formula; symmetry; system; method; atomic volume [Å³ per atom]
PbScO(BO3); Pnma; no spin; r2SCAN; 13.6
Cs2MgSnTe4; I-42m; -; r2SCAN+rVV10; 38.7